When BaCa2V2O8 in R-3 (temp. 600 K) is calculated with r2SCAN, the frequency ω at which the normalized cumulative κ_L reaches 50% is 77 cm-1 and the frequency ω at which the normalized cumulative κ_L reaches 90% is 800 cm-1. When BaSrCu2O4 in Amm2 is calculated with r2SCAN shifted to the HSE06 gap, the n_a(589 nm) is 3.02, the refractive index n_b at 589 nm is 1.86 and the refractive index for 589 nm light polarised parallel to the c-axis is 2.07. When a vacant titanium site (Va_Ti) in strontium titanium oxide in P4mm is calculated with r2SCAN with HSE06 band edges (remark: further charges may be stable; By its imaginary polar vibration the perfect crystal would distort at 0 K, and these numbers are for the undistorted form), the ZPL energy for electron capture by the +1 charge state is 2.34 eV, the reorganisation energy λ for electron capture by a centre of charge +1 is 1.13 eV, the ⟨ħω⟩ (e⁻ capture, initial q = +1) is 95 meV, the HR factor S, lower limit (e⁻ capture, charge state +1) is 12.0, the classical barrier for nonradiative electron capture in the +1 charge state is 0.32 eV and the free-to-bound emission peak (radiative electron capture, initial q = +1) is 1.21 eV. We ran r2SCAN on KCo2Se2 in I4/mmm and found that its calculated direct-gap volume deformation potential a_V is 0.83 eV, its relative change in magnetic moment per unit volumetric strain, (dM/M)/(dV/V) is 0.26 and its bulk modulus is 40.4 GPa. When Sr2Zn6Ge3 in P-62m is calculated with r2SCAN, the average volume of strontium atoms by Bader partitioning is 18.8 Å^3, the average volume of zinc atoms by Bader partitioning is 17.5 Å^3 and the average volume of germanium atoms by Bader partitioning is 25.3 Å^3. When the (110) surface of NiTaO4 in I41md (11.6 Å film) is calculated with SOGGA, the E_vac − E_CBM is 6.90 eV. We ran r2SCAN+rVV10 on Pt2Te4Cl in R-3m and found that its EFG V_zz (Cl) is 6.67 ×10²¹ V/m², its EFG asymmetry parameter η at the Cl site is 0.00, its magnitude of the Cl quadrupole coupling constant is 13.2 MHz and its highest pure quadrupole resonance frequency of chlorine is 6.59 MHz. We ran r2SCAN on PaCu2Sn in P63/mmc and found that its d_NN(Cu–Cu) is 2.57 Å, its NN Cu–Sn separation is 2.73 Å and its NN Pa–Cu separation is 2.88 Å. We ran r2SCAN+rVV10 on Cr2Mo2Te5 in P-1 (remark: the magnetic order is undecided) and found that its maximum atomic magnetic moment μ_max is 3.50 μB, its saturation magnetic polarisation J_s is 0.35 T, its modulus of the electron spin polarization P(E_F) is 35 % and its ferromagnetic stabilization energy relative to the lowest competing magnetic order is 1 meV per magnetic atom. When Zr(0001)/In2Ge2O7(110) is calculated with r2SCAN+rVV10 (remark: this method failed a lab check: work of separation), the work per unit area to separate the interface into two free surfaces is 3.92 J/m^2. When TlCu6S4 in I4/mmm is calculated with r2SCAN, the mean energy of the filled sulfur 3p states measured from the Fermi level is -4.43 eV. We ran r2SCAN+rVV10 on C22H20F4I2N4O2 in P-1 and found that its 45 component of the elastic stiffness tensor in Voigt notation is 3.6 GPa, its 46 component of the elastic stiffness tensor in Voigt notation is -5.1 GPa and its 56 component of the elastic stiffness tensor in Voigt notation is -5.0 GPa. When HfH2(112)/TaSi2(10-10) is calculated with r2SCAN+rVV10, the work per unit area to separate the interface into two free surfaces is 3.59 J/m^2, the minimum atom–atom distance between film and substrate is 1.93 Å and the work function of HfH2 minus that of TaSi2 is -0.488 eV. We ran r2SCAN with HSE06 band edges on a silver-on-cadmium antisite (Ag_Cd) in AgCd2AlS4 in I-42m (under the most favorable growth conditions for the defect) (remark: further charges may be stable) and found that its formation energy E_f of the defect with charge -1 for a Fermi level at the top of the valence band is 1.57 eV. We ran r2SCAN on Zr4PdZn3 in P4/mmm and found that its partial DOS of Zr 4d states at E_F per eV and Zr atom is 0.71, its partial DOS of Pd 4d states at E_F per eV and Pd atom is 0.34 and its partial DOS of Zn 3d states at E_F per eV and Zn atom is 0.007. When an aluminum dopant on a zinc site (Al_Zn) (site 1 of 5) in HgZn5S3Te3 in P3m1 (1/15 substitution) is calculated with HSE06 (remark: doubtful), the total spin magnetic moment of the cell is 0.000 μB and the largest atomic spin magnetic moment is 0.000 μB. When BaCdInBi2 in P63/mmc is calculated with r2SCAN+rVV10, the magnetic moment is 0.00 μB/atom. When a tin dopant on an indium site complexed with a vacant indium site (Sn_In–Va_In) in bixbyite indium sesquioxide is calculated with r2SCAN (remark: the host may rearrange around Sn_In–v_In(+1)), the E_bind (Sn_In• + Va_In× -> (Sn_In–Va_In)•, positive if bound) is 0.44 eV. We ran r2SCAN+rVV10 on MnZn7In15Sn8BiSb32 in P1 and found that its atomic volume is 33.2 A^3/atom. When cubic niobium(IV) carbide is calculated with r2SCAN, from the Fermi surface, the directionally averaged Drude plasma energy is 7.71 eV. When Co2CuSn in P4/mmm is calculated with MACE-MPA-0 (machine-learned potential), the largest normal-mode wavenumber at the simulation cell's Brillouin-zone center is 239.2 cm-1. We ran r2SCAN on Sr2MgRh4P3 in P-4m2 and found that its enthalpy of formation is -0.91 eV atom⁻¹. When RbAuF6 in R-3 is calculated with r2SCAN+rVV10, the harmonic mean of the directional hole effective masses is 4.406 m_e. When a neutral vacant selenium site (Va_Se) (6-fold site) in HfSe5 in Cmcm (36-site supercell, μ_Hf at the Hf-rich limit) is calculated with LDA (remark: doubtful: it includes the strain energy of another functional's geometry), the formation energy is 0.97 eV. We ran r2SCAN on La3Ga2Al9 in Immm and found that its EFG V_zz (Ga) is 4.03 ×10²¹ V/m², its EFG asymmetry parameter η at the Ga site is 0.59, its magnitude of the Ga quadrupole coupling constant is 16.7 MHz and its highest pure quadrupole resonance frequency of gallium is 8.82 MHz. When Ti2SiAsTe2 in P-4m2 is calculated with r2SCAN+rVV10, the atomic volume is 21.1 A^3/atom. When BaPdSn in P63/mmc is calculated with MACE-MPA-0 (machine-learned potential), the B_0 is 37 GPa. We ran r2SCAN on Nb5Sb in Cmmm and found that its calculated band-gap energy is 0.00 eV. When the (011) surface of TiAsTe in Immm is calculated with r2SCAN+rVV10, the workfunction is 4.99 eV. We ran HSE06 with spin–orbit coupling on electrons in the conduction band of AgCuTiTe3 in C2/m and found that its highest power factor normalised by the relaxation time at 300 K is 8.7 ×10¹⁰ W/(m K² s), its highest power factor normalised by the relaxation time at 600 K is 17 ×10¹⁰ W/(m K² s) and its highest power factor normalised by the relaxation time at 900 K is 22 ×10¹⁰ W/(m K² s). We ran r2SCAN on Zr2PdAu in P4/mmm (remark: without LO-TO splitting) and found that its maximum zone-center phonon frequency (no LO-TO splitting) is 203 cm-1. We ran AM05 on HfRhNiZn in I-4m2 and found that its DOS within ~0.2 eV of E_F is 0.349 states/eV per atom and its average band velocity magnitude at E_F is 5.671 10⁵ m/s.